Ag3AuSe2 (space group R32) by PBEsol → cell volume V (hexagonal axes) 383.5 Å³, number of formula units Z 3
Sn4Mg4Ca3 (space group Immm) by r2SCAN → cell volume V 581.9 Å³, number of atoms in the cell 22, volume per atom 26.45 Å³
Al3AgAs2Te2 (space group P-4m2) by HSE06+D3 → cell volume V (8 atoms) 203.8 Å³
In2AlAs3 (space group Cmc21) by PBEsol → cell volume V (Z = 4) 629.9 Å³, volume per atom 26.24 Å³